First-principles data

Compound, Symmetry, measured, Theory, E_f [eV/atom]
Cs2NaAlF6, Fm-3m, -, r²SCAN+rVV10, -3.48
AlB2-type niobium diboride, P6/mmm, formation enthalpy = -60 kcal/mol (298 K), r²SCAN, -0.76
monoclinic K3LiTi4O10, Cm, -, r²SCAN+rVV10, -2.97
CuGaSeS, I212121, -, HSE, -0.68
tetragonal LiLaSb, I4/mmm, -, r²SCAN, -1.03
tetragonal CaMnO2, I41/amd, -, HSE, -2.43
tetragonal Li3GaAl2O6, P43212, -, r²SCAN, -2.70
K3TeF, Pm-3m, -, r²SCAN, -1.95
monoclinic K2RuBr6, P21/c, -, r²SCAN, -1.14
cubic NaTl2InF6, Fm-3m, -, r²SCAN+rVV10, -2.57
monoclinic YCI, C2/m, -, rev-vdW-DF2, -1.11
hexagonal Hf3TiB8, P6/mmm, -, GGA-PBEsol, -1.09